CaCoGa2 (space group R-3m) was studied in r2SCAN meta-GGA, where its calculated band gap equals 0.00 eV.

Within r2SCAN meta-GGA, FeCoAs4 (space group P2/m) is found to have an As 4p PDOS per atom integrated over occupied states of 3.4 and an occupied As 4p band centre relative to EF of -3.78 eV.